First-principles data

With r2SCAN+rVV10 shifted to the HSE06 gap, we obtain for K₂SnAs₂S₆ (space group P-3) a calculated optical absorption onset relative to Eg of 0.29 eV, a photon energy hν at the 10 per micron onset of direct absorption of 2.91 eV, a direct contribution to the absorption coefficient at 589 nm of 0.00 per μm and an ideal solar cell efficiency η (thickness L = 0.5 μm, direct absorption) of 15.2 %.
With r2SCAN+rVV10 shifted to the HSE06 gap, we obtain for CsLiZnPo₂ (space group I-4m2) a calculated optical absorption onset relative to Eg of 0.07 eV, a photon energy hν at the 10 per micron onset of direct absorption of 2.52 eV, a direct contribution to the absorption coefficient at 589 nm of 4.6 per μm and an ideal solar cell efficiency η (thickness L = 0.5 μm, direct absorption) of 28.6 %.
Calculations on KCaZnF₆ (space group Imma) with r2SCAN shifted to the HSE06 gap yield a calculated optical absorption onset relative to Eg of 0.04 eV, a photon energy hν at the 10 per micron onset of direct absorption of 2.12 eV and an ideal solar cell efficiency η (thickness L = 0.5 μm, direct absorption) of 21.7 %.
With r2SCAN+rVV10 shifted to the HSE06 gap, we obtain for BaLaCuTeSe₂ (space group Pnma) a calculated optical absorption onset relative to Eg of 0.34 eV, a photon energy hν at the 10 per micron onset of direct absorption of 2.67 eV, a direct contribution to the absorption coefficient at 589 nm of 2.9 per μm and an ideal solar cell efficiency η (thickness L = 0.5 μm, direct absorption) of 20.6 %.